Computed values

[HSE] triclinic Li6Zn3(BO3)4 [P-1]: calculated band gap = 5.61 eV
[HSE] O0.6667Ti0.3333 glass, H interstitial (H_i) (remark: this method failed its lab check; a learned potential made the glass; the carrier often lies away from the defect): standard deviation over sites of the transition level above valence band (+1/0) = 0.15 eV
[r²SCAN] monoclinic Sr6Gd2Al4O15 [C2]: Curie Weiss temperature = -0.008 K
[r²SCAN] trigonal ZnSnTeO6 [P321]: rms displacement at 298 K (Zn, c) = 0.083 Å, rms displacement at 298 K (Zn, perpendicular to c) = 0.083 Å, rms displacement at 298 K (Sn, c) = 0.065 Å, rms displacement at 298 K (Sn, perpendicular to c) = 0.058 Å, rms displacement at 298 K (Te, c) = 0.062 Å, rms displacement at 298 K (Te, perpendicular to c) = 0.054 Å
[r²SCAN] L12 FePd3, neutral vacancy on the Pd sublattice (V_Pd), in the palladium-rich limit: unrelaxed formation energy = 1.68 eV, change of net moment = -0.6 μB
[r²SCAN] orthorhombic MgZn2Al3 [Immm]: electrons per atom (filled shells, Zn 3d) = 9.9, band centre from the Fermi level (filled shells, Zn 3d) = -8.06 eV, electrons per atom (filled shells, Al 3p) = 2.7, band centre from the Fermi level (filled shells, Al 3p) = -3.80 eV
[r²SCAN+rVV10 with HSE06 band edges] Sr2ZnP2 [Cmc21], Zn on P's site, site 4a at 0 0.17 0.72, in the growth that favours it most (remark: further charges may be stable): formation energy with Fermi level at valence band top (charge +3) = 0.58 eV, formation energy with Fermi level at valence band top (charge +2) = 0.87 eV, formation energy with Fermi level at valence band top (charge +1) = 1.09 eV, formation energy with Fermi level at valence band top (charge 0) = 1.72 eV, formation energy with Fermi level at valence band top (charge -1) = 2.67 eV, formation energy with Fermi level at valence band top (charge -2) = 4.13 eV
[r²SCAN] orthorhombic Sn2(PO4)Cl [Ama2]: mean Bader basin volume (Sn) = 22.4 Å³, mean Bader basin volume (P) = 2.8 Å³, mean Bader basin volume (O) = 15.9 Å³, mean Bader basin volume (Cl) = 30.3 Å³